Computed values

Task: estimate the HSE06+D3(BJ) result for trigonal cadmium(II) fluoride (space group P3m1).
Answer: volume of the conventional unit cell (Z = 3) 124.2 Å³